First-principles data

| crystal | symmetry | theory | remark | total spin moment [μB/formula unit] |
|---|---|---|---|---|
| Mn₂Rh₁₂P₇ | P6̄, No. 174 | DFT-r2SCAN | - | 9.85 |
| Cs₂PdCl₄ (cesium tetrachloropalladate(II)) | P4/mmm, No. 123 | DFT-HSE06 | - | 0.00 |
| HfCuAg2 | P4/nmm | DFT-r2SCAN | the magnetic order is undecided | 0.09 |
| A15 Nb₃Pb | Pm3̄n, No. 223 | BEEF-vdW | - | 0.00 |
| LaScO₃ (lanthanum scandate) | Imma, No. 74 | DFT-r2SCAN | - | 0.00 |
| BiRuSe | P2₁/c, No. 14 | r²SCAN+rVV10 | - | 0.00 |
| CoNi₂Cu₃ | Pm, No. 6 | DFT-HSE06 | another spin order may be lower | 3.66 |
| Mg₄MnO₅ | C2/m, No. 12 | r²SCAN+U | - | 0.00 |
| CaTi₃O₅ | Cmcm, No. 63 | DFT-r2SCAN | the magnetic order is undecided | 0.00 |
| CrHg₃ | I4/mmm, No. 139 | DFT-r2SCAN | not the ground state | 0.00 |
| CuGa₃O₆ | Ia3̄, No. 206 | DFT-r2SCAN | - | 0.00 |
| Li₂CdO₂ | P3̄m1, No. 164 | DFT-r2SCAN | - | 0.00 |
| PbFeO₃ | Pm3̄m, No. 221 | DFT-r2SCAN | - | 3.95 |
| RbNa₂As | Fm3̄m, No. 225 | r²SCAN+rVV10 | - | 0.00 |
| Ca₂Au₄Ga₃ | C2/m, No. 12 | DFT-r2SCAN | - | 0.00 |
| WAl₄ | Cm, No. 8 | optB86b-vdW | - | 0.00 |